Q: What does DFT-r2SCAN give for NiAs-type MnSe?
A: The effective mass of electrons in the (001) plane is 0.65 m₀ and the effective mass of electrons along the crystallographic c axis is 4.1 m₀.

Task: estimate the DFT-r2SCAN result for Ga2InCa2 in C2/m.
Answer: unscreened free-carrier plasma energy ħω_p 3.13 eV, minimum unscreened ħω_p over polarizations 2.36 eV, first (lowest) plasmon energy 12.19 eV, plasmonic quality factor −ε1/ε2 at 633 nm 0.02, solar absorptance of an opaque sample 44 % and T_vis of a 10 nm film 21 %

Q: What does DFT-r2SCAN give for IrRu2V in P1?
A: The closest V–Ru contact distance is 2.58 Å and the closest V–Ir contact distance is 2.62 Å.

Q: What does r2SCAN+SOC give for LiMgSr2 in P4mm?
A: The V/N is 37.4 A^3/atom.

Q: What does DFT-r2SCAN give for YMg3Pd4 in P4/mmm?
A: The closest Mg–Pd contact distance is 2.77 Å and the closest Y–Pd contact distance is 2.88 Å.

Task: estimate the DFT-r2SCAN result for Ni3SrB in Imma.
Answer: unscreened free-carrier plasma energy ħω_p 2.93 eV, minimum unscreened ħω_p over polarizations 2.65 eV, first (lowest) plasmon energy 8.60 eV, plasmonic quality factor −ε1/ε2 at 633 nm 0.28, solar absorptance of an opaque sample 42 % and T_vis of a 10 nm film 27 %

Task: estimate the DFT-HSE06 result for HgPbCl4 in C2/c.
Answer: calculated bandgap energy 3.85 eV

Task: estimate the DFT-r2SCAN result for SnPd2Mg8 in Imm2.
Answer: calculated bandgap energy 0.00 eV

Task: estimate the DFT-HSE06 result for a Nb self-interstitial (Nb_{i}) in NbGaO4 in C2/m.
Answer: (5+/4+) level relative to the valence band maximum 2.34 eV, (5+/4+) level's depth below the conduction band minimum 2.78 eV, (4+/3+) level relative to the valence band maximum 2.71 eV, (4+/3+) level's depth below the conduction band minimum 2.41 eV, (3+/2+) level relative to the valence band maximum 3.72 eV and (3+/2+) level's depth below the conduction band minimum 1.40 eV

Task: estimate the DFT-HSE06 result for Ga2Y4O in I4/mmm.
Answer: lowest optical phonon frequency at Γ (imaginary shown as negative) 53.48 cm-1

Task: estimate the DFT-r2SCAN result for CuRaO2 in Cmcm.
Answer: VB1–VB2 splitting in the spin channel of the VBM 0.19 eV

Task: estimate the derived from AMSET without the carriers' screening of phonons (r2SCAN's bands fitted to HSE06's, with spin-orbit coupling), and from the phonons' Boltzmann equation (r2SCAN+U+rVV10) result for GaCuCl4 in P-42c (temperature: 300, bands: hse06, carriers: electrons, doping: 19).
Answer: zT_max (n-type, 300 K, calculated κ_lat) 0.04

Task: estimate the PBEsol+SOC result for Sc3Sb2Te in Immm.
Answer: λep 0.21, percentage of the electron-phonon coupling constant λ from the three lowest branches 18 %, SC transition temperature (Tc) 0.00 K, anisotropic superconducting transition temperature 0.00 K, Sommerfeld constant γ including the electron-phonon factor (1 + λ) 6.3 mJ/(K² mol of formula units) and DOS at EF summed over both spin channels 0.37 per eV per atom

Q: What does SevenNet-0 (machine-learned potential) give for Mo6B3C in Amm2 (-1.5% (001) biaxial strain, out-of-plane dimension fixed)?
A: The lowest optical phonon frequency at Γ (imaginary shown as negative) is 42.33 cm-1.

Task: estimate the DFT-r2SCAN result for a film of palladium antimonide on a-HfO2 (remark: a learned potential made the glass; this method failed a lab check: effective work function on HfO₂).
Answer: effective work function (EWF) 4.733 eV

Q: What does DFT (LDA) give for Fe2SiGe in P4/mmm?
A: The bulk modulus K is 248 GPa.

Task: estimate the SevenNet-l3i5 (machine-learned potential) result for BaAlCu2 in R3m.
Answer: lowest optical phonon frequency at Γ (imaginary shown as negative) 51.83 cm-1

Task: estimate the r2SCAN+D3(BJ)-ATM result for ThP2S6 in P42/m.
Answer: calculated maximum bandgap in the neighbourhood of the Fermi energy 2.960 eV and calculated HOMO-LUMO energy gap ΔEHL 2.960 eV

Task: estimate the DFT-HSE06 result for RbNaZn2P2 in P-3m1 (remark: without LO-TO splitting).
Answer: highest phonon wavenumber at q = 0 (without LO–TO splitting) 325 cm-1

Q: What does DFT-r2SCAN give for Pd8Ta in I4/mmm?
A: The unscreened free-carrier plasma energy ħω_p is 5.11 eV, the minimum unscreened ħω_p over polarizations is 4.83 eV, the first (lowest) plasmon energy is 8.67 eV, the plasmonic quality factor −ε1/ε2 at 633 nm is 0.05, the solar absorptance of an opaque sample is 36 % and the T_vis of a 10 nm film is 17 %.

Q: What does DFT-r2SCAN give for FeMnMgO4 in P4122?
A: The Curie temperature (Tc) is 485 K, the T_MFA is 707 K, the Curie-Weiss temperature θCW is -722 K, the bandwidth of spin-wave excitations is 110 meV, the spin-wave stiffness is 1170 meV Å² and the micromagnetic exchange stiffness is 6.4 pJ/m.

Q: What does r2SCAN+U+rVV10 give for Fe2TlNaBr8 in C2/m?
A: The C46 is -2.0 GPa.

Task: estimate the DFT-r2SCAN result for Sc3GaO in Pm-3m.
Answer: total magnetic moment per atom 0.00 μ_B/atom

Q: What does r2SCAN+U+rVV10 give for In2MnBaI6 in R3?
A: The E_hull is 105 meV/atom, the density is 4.55 g/cc and the formation energy per atom including spin-orbit coupling is -0.969 eV/atom.

Task: estimate the AM05 result for Mn6InGaC2 in Fm-3m (-2% uniaxial strain along [001]).
Answer: calculated bandgap energy 0.00 eV

Task: estimate the r2SCAN+rVV10 result for P2Se in P21/m (at 600 kelvin).
Answer: third-order force as a percentage of the second-order force for classical thermal displacements 22, % of heat-carrying phonon scattering from 4ph processes 16 and coherence contribution to lattice thermal conductivity in percent 3

Q: What does r2SCAN+rVV10 give for a Ta3AlC2 (0001)/KLaO2 (10-14) stack?
A: The shortest interfacial contact distance is 2.05 Å and the interface dipole is 4.20 eV.

Task: estimate the DFT-r2SCAN result for Ge3Si13 in P1.
Answer: NLO coefficient d_powder 0.40 pm/V, largest nonlinear optical coefficient d with fundamental and second harmonic polarised in the same direction 0.58 pm/V and Miller's ratio 0.000 pm/V

Q: What does DFT-r2SCAN give for the (10-12) surface of Pb3Th5 in P63/mcm?
A: The r2SCAN-calculated energy of nondissociative adsorption of NH3 is -1.00 eV.

Task: estimate the r2SCAN with HSE06 band edges result for O-site N (N_{O}) in YBiP2O8 in I-4m2 (atomic position 8i: 0.17, 0, 0.66).
Answer: number of unpaired electrons (q = +1) 2, number of unpaired electrons (q = 0) 1 and number of unpaired electrons (q = -1) 0.00

Task: estimate the DFT-r2SCAN result for the (11-22) surface of Ta2N in P-31m.
Answer: surface energy 2.98 J m-2

Q: What does DFT-r2SCAN give for La8Ir4Ag in C2/m?
A: The formation energy from the elements is -0.64 eV/atom.